{"compound": "ReCs2F6", "space_group": "P-3m1", "method": "B3LYP", "theoretical band gap [eV]": 4.29}
{"compound": "K4Mo5O15(SeO3)2·2H2O", "space_group": "C2", "method": "HSE06", "theoretical band gap [eV]": 4.14}
{"compound": "Ga4Sb4P5As3", "space_group": "Pmm2", "method": "HSE06", "theoretical band gap [eV]": 0.00}
{"compound": "CClN", "space_group": "Pmmn", "method": "r2SCAN+D3(BJ)", "theoretical band gap [eV]": 6.19}
{"compound": "Tl2SeO4", "space_group": "Pnma", "method": "r²SCAN", "theoretical band gap [eV]": 3.79}
{"compound": "Pd8Si2Bi", "space_group": "C2/m", "method": "r²SCAN", "theoretical band gap [eV]": 0.00}
{"compound": "MoMg2CaN4", "space_group": "Pmn21", "method": "HSE06", "theoretical band gap [eV]": 4.12}
{"compound": "PdTlCsCl4", "space_group": "Pmmm", "method": "HSE06", "theoretical band gap [eV]": 2.78}
{"compound": "BiSrSbO6", "space_group": "P-31c", "method": "GW (G0W0@r2SCAN)", "theoretical band gap [eV]": 3.92}
{"compound": "Mg2ZnAs2", "space_group": "Ibam", "system": "on the lattice of Mg2ZnSb2", "method": "HSE06", "remark": "doubtful", "theoretical band gap [eV]": 0.25}
{"compound": "Ni3Pt2", "space_group": "P-1", "method": "HSE06", "theoretical band gap [eV]": 0.00}
{"compound": "BaNiScSe3", "space_group": "C2/m", "method": "r²SCAN", "theoretical band gap [eV]": 0.00}